Simulation summary

r2SCAN+U with the gap of HSE06, with independent particles predicts that Ca1 Cu1 O8 P2 Sr1 in P-1 has a thin-film extinction coefficient (k) at λ = 365 nm of 0.00 and a film RI at 365 nm of 1.75.

r2SCAN, with independent particles predicts that Nd5AlSe4 in I4/m has a thin-film extinction coefficient (k) at λ = 365 nm of 1.24 and a film RI at 365 nm of 1.85.